Calculated properties

Formula & Space group & Case & Theory & Remark & Result \\
\hline
Li2CaHfF8 & I-4 & at 300 K & r²SCAN & - & κ_L ∥ a (within one 100 nm grain) 2.8 W/(m·K); b-axis lattice thermal conductivity of a single 100 nm grain 2.8 W/(m·K); κ_L ∥ c (within one 100 nm grain) 2.9 W/(m·K) \\
InSiTe & R-3m, #166 & - & r2SCAN with spin–orbit coupling & The undoped crystal's own electrons and holes change the coefficient by 10 μV/K or more up to 10¹⁸ per cm³ at 600 K and up to 10¹⁹ at 900 K, and the second set's often at heavier doping and lower temperature too. Those values, of which some even have their sign reversed, hang on the gap, and on giving electrons and holes the same relaxation time. r2SCAN usually makes a gap too narrow. HSE06 gives these bands a gap of 0.78 eV & intrinsic S at 300 K -244 μV/K; intrinsic S at 600 K -147 μV/K; intrinsic S at 900 K -115 μV/K \\
Ag3ZnF6 & P21/c & - & r²SCAN & - & pressure derivative of the band gap 8.0 meV/GPa; theoretical band gap volume deformation potential -0.57 eV; theoretical volume deformation potential of the minimum direct band gap -0.59 eV; d(log moment)/d(log volume) 0.12; bulk modulus (K) 71.1 GPa \\
beta-silver aluminate & - & - & HSE & - & formation energy from the elements -2.03 eV atom⁻¹ \\
V3Mn & R-3m, #166 & - & r²SCAN & - & imaginary part of the interband dielectric function at 3 eV 23; imaginary part of the interband dielectric function at 5 eV 9.4 \\
Nb2PdS4 & R-3m, #166 & - & r2SCAN+rVV10 & - & theoretical VBM–CBM gap 0.00 eV \\
Lu2MnSe4 spinel & - & 600 K & r2SCAN+rVV10 & - & median mean free path Λ of thermal energy carriers 48 nm; median group velocity v_g of the heat carriers 1.8 km s⁻¹; τ_median of heat-conducting phonons 22 ps \\
Ba2Si5N8 & Pmn21 & holes & r2SCAN with spin–orbit coupling & - & absolute Seebeck coefficient S(T = 600 K) at doping level N = 1e+18 cm⁻³ 744 μV/K; absolute Seebeck coefficient S(T = 600 K) at doping level N = 1e+19 cm⁻³ 545 μV/K; absolute Seebeck coefficient S(T = 600 K) at doping level N = 1e+20 cm⁻³ 346 μV/K; absolute Seebeck coefficient S(T = 600 K) at doping level N = 1e+21 cm⁻³ 144 μV/K \\